Computed values

According to MACE-MPA-0 (machine-learned potential), wurtzite ZnO has a cell volume V of 49.66 Å³ and a number of atoms in the cell of 4.